Task: estimate the r²SCAN+rVV10 result for Ti5Sn3O [P63/mcm].
Answer: volume 16.5 Å^3/atom

Task: estimate the r²SCAN+SOC result for electrons in CdZn2Te3 [Cc].
Answer: thermopower at 900 K for a doping level of 1e+18 cm⁻³ -362 uV/K, thermopower at 900 K for a doping level of 1e+19 cm⁻³ -183 uV/K and thermopower at 900 K for a doping level of 1e+20 cm⁻³ -107 uV/K